Calculated properties

When LuLi3O3 (space group R-3) (temperature: 600) is calculated with Boltzmann equation in r²SCAN, the ⟨Γ/ω⟩ (phonon BTE, r2SCAN, 600 K) is 8.63 %.
When Hf0.6Zr0.33Sr0.07Ox glass is calculated with r²SCAN+rVV10 (remark: a learned potential made the glass), the ε_∞ is 4.38 and the total static dielectric constant is 21.6.
We ran r²SCAN+rVV10 on Ba4Se2IBr (space group P2/m) and found that its lightness in the CIE L*a*b* color space is 21, its CIELAB a* is 23, its CIE b* is -10 and its chroma C* is 25.
When SnSc2S (space group R3m) is calculated with r2SCAN, the ρλ product along the least favorable axis is 21.5 ×10⁻¹⁶ Ω m².
We ran r2SCAN on Al6AuY2Si4 (space group R-3m) and found that its B_0 is 90 GPa.
When ZnRh2Mg2 (space group P4/mbm) is calculated with r2SCAN, the hyperbolic window width is 0.00 eV and the mean imaginary part of the interband dielectric function from 800 to 2500 nm is 25.
We ran r2SCAN on CaScPd (space group P4/nmm) (remark: metallic, and in good metals electrons carry most of the heat) and found that its Pugh ratio (K/G) is 3.54, its longitudinal elastic wave velocity (v_l) is 3.99 km/s, its transverse acoustic velocity is 1.81 km/s, its average speed of sound is 2.04 km/s, its θ_Debye is 207 K and its minimum phonon thermal conductivity is 0.49 W/(m K).
Experiment gives TiB (Pnma) a formation enthalpy of -160.25 kJ/mol (single crystal, 298.15 K, reduced from 2340 K using estimated entropy and heat capacity; uncertainty 38 kJ/mol, Knudsen effusion mass spectrometry). When FeB-type TiB is calculated with PET-MAD-S 1.6 (machine-learned potential), the E_f is -0.92 eV/atom.
When TiZrSb (space group Pnma) is calculated with r2SCAN, the average Bader volume per Zr atom is 17.6 Å3, the average Bader volume per Ti atom is 14.2 Å3 and the average Bader volume per Sb atom is 30.3 Å3.
We ran r²SCAN+rVV10 on NaLiGeSe3 (space group Cmcm) and found that its avg. Bader charge (Na) is 0.87 e, its avg. Bader charge (Li) is 0.90 e, its avg. Bader charge (Ge) is 0.96 e and its avg. Bader charge (Se) is -0.91 e.
We ran r²SCAN+rVV10 with HSE06 band edges on a N dopant on a Se site (NSe) in ZrIn3Sc3Se8 (space group R-3m) (site multiplicity 18, Wyckoff letter h, frac. coords 0.17 0.83 0.57) and found that its acceptor ionization energy (0/-) is 0.00 eV and its trap depth E_c − E_t (0/-) is 0.29 eV.
When WMg2SrN4 (space group Pmn21) is calculated with r2SCAN, the E above hull is 23 meV atom⁻¹, the cohesion energy is 5.13 eV/atom, the density is 5.31 g cm⁻³ and the SOC-corrected formation energy is -1.083 eV/atom.
When FrTaSiS5 (space group P-1) is calculated with r²SCAN+rVV10, the mean atomic volume is 26.1 Å^3/atom.
We ran r²SCAN with HSE06 band edges on interstitial H (H(i)) in MoN2 (space group P63/mmc) (at the chemical potential limit most favorable to the defect) and found that its defect formation energy with E_F halfway between the VBM and CBM is 3.07 eV.
We ran r2SCAN on ZnS2 (space group Pa-3) and found that its shear modulus μ is 41 GPa and its elastic modulus (E) is 105 GPa.
When the (0 1 0) surface of SnBi2FeO6 (space group P21/c) (slab thickness = 12.0 Å) is calculated with HSE06, the specific surface energy is 0.63 J m-2.
We ran r2SCAN on Pu2CaK3O6 (space group C2/m) and found that its net magnetization is 0.52 T.
When La6CBi2 (space group Fm-3m) is calculated with r²SCAN+rVV10, the lightness in the CIE L*a*b* color space is 65, the CIELAB a* is 14, the CIE b* is -13 and the chroma C* is 19.
We ran r²SCAN+rVV10 on C26H46Si2 (space group P-1) and found that its elastic stiffness C24 is -0.2 GPa, its elastic stiffness C25 is -0.6 GPa, its elastic stiffness C26 is -4.3 GPa, its elastic stiffness C34 is 2.3 GPa, its elastic stiffness C35 is 3.0 GPa and its elastic stiffness C36 is -0.7 GPa.
When a F dopant on a Te site (FTe) in ordered ZnTe0.8S0.2 (space group Imm2) (4d site at (0, 0.3, 0.29)) is calculated with HSE06, the trap level E_t − E_v (+/-) is 1.28 eV and the trap depth E_c − E_t (+/-) is 0.69 eV.
We ran r²SCAN with HSE06 band edges on an Ag dopant on a Hf site (AgHf) in monoclinic HfO2 (space group P21/c) and found that its number of unpaired electrons per defect of charge +1 is 0.00, its number of unpaired electrons per defect of charge 0 is 1, its number of unpaired electrons per defect of charge -1 is 0.00, its number of unpaired electrons per defect of charge -2 is 1 and its number of unpaired electrons per defect of charge -3 is 0.00.
When Y3RhB7 (space group Cmcm) is calculated with r2SCAN, the D(E_F) is 0.22 per eV per atom.
When U3AgLi3Se8 (space group R-3m) is calculated with r2SCAN, the calculated VBM–CBM gap is 0.54 eV.
When Be8PtTi3 (space group R3m) is calculated with r2SCAN, the D(E_F) is 0.31 per eV per atom.
We ran r2SCAN on the (2 1 3) surface of Al2RhFe (space group I4/mmm) and found that its specific surface energy is 2.14 J m-2.
We ran r2SCAN on ordered Ba0.5Ca0.5Pt (space group P-6m2) and found that its Ba 5p PDOS per atom integrated over occupied states is 6.0, its occupied Ba 5p band center relative to the Fermi level is -13.41 eV, its Pt 5d PDOS per atom integrated over occupied states is 9.4 and its occupied Pt 5d band center relative to the Fermi level is -2.83 eV.
We ran r2SCAN on the (100) surface of CaNbO3 (space group Pnma) (ending in 2 O over Ca) and found that its specific surface energy is 1.43 J m-2.
When the (1 1 1) surface of B2 ZnAg (top layer a half layer of Ag, then Zn) is calculated with r2SCAN, the out-of-plane displacement of outer silver atoms (positive away from the slab centre) is -0.29 angstrom.
We ran r²SCAN+U on NaCuCoO4 (space group P2/m) (remark: One compound that might be among its lowest competing phases, Cu5Co19O32 (structure by analogy, space group R3m, with 56 atoms in its primitive cell), went uncalculated, so the energy above the hull may be too low) and found that its E above hull is 70 meV atom⁻¹.
When Pu3MgRb2O12 (space group P-1) is calculated with r²SCAN+U, the E_f is -2.44 eV/atom.
We ran r2SCAN on Al3Ru9B8 (space group P-62m) and found that its unscreened free-carrier plasma energy ħω_p is 3.25 eV, its lowest principal unscreened plasma frequency is 1.48 eV, its solar absorptance at zero transmittance is 50 %, its VLT (10 nm film) is 24 %, its hyperbolic window width is 0.56 eV and its mean imaginary part of the interband dielectric function from 800 to 2500 nm is 16.
When MnAgRbBr6 (space group P312) is calculated with r²SCAN+U+rVV10, the m(Ag) is -0.44 Bohr magnetons, the m(Mn) is 4.44 Bohr magnetons and the m(Br) is -0.17 Bohr magnetons.